Calculated properties

monoclinic Hf$_5$SSe$_8$Te (Cm, #8)
functional: HSE06+D3
volume of the conventional unit cell: 779.6 Å³
number of formula units Z: 2